{"compound": "Bi₂CuIrO₈", "space_group": "Cmmm", "system": "calculated at 300 K", "method": "r2SCAN meta-GGA", "cubic forces at classical thermal displacements percent of harmonic": 16, "four phonon percent of heat carrying phonons scattering": 12, "tunnelling percent of conductivity": 5}
{"compound": "BaTb₂S₄", "space_group": "Pnma", "system": "calculated at 600 K", "method": "r2SCAN+rVV10", "cubic forces at classical thermal displacements percent of harmonic": 25, "four phonon percent of heat carrying phonons scattering": 8, "tunnelling percent of conductivity": 13}
{"compound": "CF-type calcium monoaluminate", "system": "calculated at 300 K", "method": "r2SCAN meta-GGA", "cubic forces at classical thermal displacements percent of harmonic": 11, "four phonon percent of heat carrying phonons scattering": 3, "tunnelling percent of conductivity": 5}
{"compound": "RbYS4", "space_group": "P4/nbm", "system": "at 600 K", "method": "r2SCAN meta-GGA", "cubic forces at classical thermal displacements percent of harmonic": 27, "four phonon percent of heat carrying phonons scattering": 16, "tunnelling percent of conductivity": 14}
{"compound": "CoFeO(PO₄)", "space_group": "Pnma", "system": "calculated at 600 K", "method": "r2SCAN+U", "cubic forces at classical thermal displacements percent of harmonic": 20, "four phonon percent of heat carrying phonons scattering": 21, "tunnelling percent of conductivity": 35}
{"compound": "yttrium thiophosphate", "space_group": "P1̄", "system": "calculated at 300 K", "method": "r2SCAN+rVV10", "cubic forces at classical thermal displacements percent of harmonic": 16, "four phonon percent of heat carrying phonons scattering": 7, "tunnelling percent of conductivity": 5}
{"compound": "MnVO₃-I", "system": "calculated at 600 K", "method": "r2SCAN+U", "cubic forces at classical thermal displacements percent of harmonic": 23, "four phonon percent of heat carrying phonons scattering": 12, "tunnelling percent of conductivity": 17}
{"compound": "calcium cyanate", "space_group": "R3c", "system": "calculated at 300 K", "method": "r2SCAN meta-GGA", "cubic forces at classical thermal displacements percent of harmonic": 11, "four phonon percent of heat carrying phonons scattering": 22, "tunnelling percent of conductivity": 70}
{"compound": "CoSnO3", "space_group": "R-3", "system": "at 300 K", "method": "r2SCAN+U", "cubic forces at classical thermal displacements percent of harmonic": 14, "four phonon percent of heat carrying phonons scattering": 5, "tunnelling percent of conductivity": 2}
{"compound": "LuCuO₂", "space_group": "P6₃/mmc", "system": "calculated at 600 K", "method": "r2SCAN meta-GGA", "cubic forces at classical thermal displacements percent of harmonic": 27, "four phonon percent of heat carrying phonons scattering": 22, "tunnelling percent of conductivity": 2}
{"compound": "TiTa₃O₆", "space_group": "R3̄", "system": "calculated at 600 K", "method": "r2SCAN+U", "cubic forces at classical thermal displacements percent of harmonic": 18, "four phonon percent of heat carrying phonons scattering": 4, "tunnelling percent of conductivity": 6}
{"compound": "sillenite Bi₁₂GeO₂₀", "system": "calculated at 300 K", "method": "r2SCAN meta-GGA", "cubic forces at classical thermal displacements percent of harmonic": 16, "four phonon percent of heat carrying phonons scattering": 24, "tunnelling percent of conductivity": 54}
{"compound": "Y₂Ag₂SeS₃", "space_group": "Cm", "system": "calculated at 300 K", "method": "r2SCAN meta-GGA", "cubic forces at classical thermal displacements percent of harmonic": 23, "four phonon percent of heat carrying phonons scattering": 13, "tunnelling percent of conductivity": 12}
{"compound": "Be₂GeSiN₄", "space_group": "I4̄", "system": "calculated at 600 K", "method": "r2SCAN meta-GGA", "cubic forces at classical thermal displacements percent of harmonic": 15, "four phonon percent of heat carrying phonons scattering": 4, "tunnelling percent of conductivity": 1}
{"compound": "MgBeSe₂", "space_group": "I4̄2d", "system": "calculated at 600 K", "method": "r2SCAN meta-GGA", "cubic forces at classical thermal displacements percent of harmonic": 26, "four phonon percent of heat carrying phonons scattering": 14, "tunnelling percent of conductivity": 2}
{"compound": "double perovskite Sr₂TmSbO₆", "system": "calculated at 300 K", "method": "r2SCAN meta-GGA", "cubic forces at classical thermal displacements percent of harmonic": 14, "four phonon percent of heat carrying phonons scattering": 9, "tunnelling percent of conductivity": 11}
{"compound": "MnCu₇", "space_group": "Fm3̄m", "system": "calculated at 600 K", "method": "r2SCAN meta-GGA", "cubic forces at classical thermal displacements percent of harmonic": 27, "four phonon percent of heat carrying phonons scattering": 23}
{"compound": "SrLaAgS3", "space_group": "P21/m", "system": "at 300 K", "method": "r2SCAN+rVV10", "cubic forces at classical thermal displacements percent of harmonic": 19, "four phonon percent of heat carrying phonons scattering": 15, "tunnelling percent of conductivity": 17}
{"compound": "GaAlN₂", "space_group": "Pmc2₁", "system": "calculated at 300 K", "method": "r2SCAN meta-GGA", "cubic forces at classical thermal displacements percent of harmonic": 13, "four phonon percent of heat carrying phonons scattering": 2, "tunnelling percent of conductivity": 0.00}
{"compound": "Y₂CSe", "space_group": "R3m", "system": "calculated at 600 K", "method": "r2SCAN meta-GGA", "cubic forces at classical thermal displacements percent of harmonic": 19, "four phonon percent of heat carrying phonons scattering": 11, "tunnelling percent of conductivity": 5}
{"compound": "MnVSbO₆", "space_group": "Pbcn", "system": "calculated at 600 K", "method": "r2SCAN+U", "cubic forces at classical thermal displacements percent of harmonic": 20, "four phonon percent of heat carrying phonons scattering": 7, "tunnelling percent of conductivity": 18}
{"compound": "MgCdTe₂", "space_group": "Pmc2₁", "system": "calculated at 300 K", "method": "r2SCAN+rVV10", "cubic forces at classical thermal displacements percent of harmonic": 24, "four phonon percent of heat carrying phonons scattering": 25, "tunnelling percent of conductivity": 1}
{"compound": "NaBa₂AgO₄", "space_group": "P4/mmm", "system": "calculated at 300 K", "method": "r2SCAN meta-GGA", "cubic forces at classical thermal displacements percent of harmonic": 18, "four phonon percent of heat carrying phonons scattering": 8, "tunnelling percent of conductivity": 5}
{"compound": "CdZn₂S₃", "space_group": "Cc", "system": "calculated at 300 K", "method": "r2SCAN meta-GGA", "cubic forces at classical thermal displacements percent of harmonic": 21, "four phonon percent of heat carrying phonons scattering": 17, "tunnelling percent of conductivity": 1}
{"compound": "BaCu₂O₄", "space_group": "I4₁/a", "system": "calculated at 300 K", "method": "r2SCAN meta-GGA", "cubic forces at classical thermal displacements percent of harmonic": 16, "four phonon percent of heat carrying phonons scattering": 4, "tunnelling percent of conductivity": 4}
{"compound": "SrGaAlSe₄", "space_group": "P4/nbm", "system": "calculated at 300 K", "method": "r2SCAN+rVV10", "cubic forces at classical thermal displacements percent of harmonic": 17, "four phonon percent of heat carrying phonons scattering": 8, "tunnelling percent of conductivity": 4}
{"compound": "aluminium tetraoxycarbide", "space_group": "Cmc2₁", "system": "calculated at 600 K", "method": "r2SCAN meta-GGA", "cubic forces at classical thermal displacements percent of harmonic": 19, "four phonon percent of heat carrying phonons scattering": 7, "tunnelling percent of conductivity": 3}
{"compound": "barytocalcite barium calcium carbonate", "system": "calculated at 300 K", "method": "r2SCAN meta-GGA", "cubic forces at classical thermal displacements percent of harmonic": 14}
{"compound": "neodymium hydride oxide", "space_group": "P4/nmm", "system": "calculated at 300 K", "method": "r2SCAN meta-GGA", "cubic forces at classical thermal displacements percent of harmonic": 18, "four phonon percent of heat carrying phonons scattering": 4, "tunnelling percent of conductivity": 3}
{"compound": "Bi₄O₃(BO₃)₂", "space_group": "P2₁/c", "system": "calculated at 300 K", "method": "r2SCAN meta-GGA", "cubic forces at classical thermal displacements percent of harmonic": 14, "four phonon percent of heat carrying phonons scattering": 23, "tunnelling percent of conductivity": 58}
{"compound": "Ru7IrO16", "space_group": "Immm", "system": "at 300 K", "method": "r2SCAN meta-GGA", "cubic forces at classical thermal displacements percent of harmonic": 13, "four phonon percent of heat carrying phonons scattering": 3}
{"compound": "Ba₃Sc₂O₅S", "space_group": "P4/mmm", "system": "calculated at 300 K", "method": "r2SCAN meta-GGA", "cubic forces at classical thermal displacements percent of harmonic": 14, "four phonon percent of heat carrying phonons scattering": 9, "tunnelling percent of conductivity": 7}